First-principles data

When Sb-Se-Ge glass (33 at.% Se and 29 at.% Ge, balance Sb) is calculated with r2SCAN with HSE06's shift (remark: a learned potential made the glass), the n at 1550 nm is 4.534.
We ran DFT (r2SCAN) on the (011̄2) face of indium triphosphide in R3̄m, #166 (top layer 2 P, then P) and found that its work function Φ is 5.17 eV.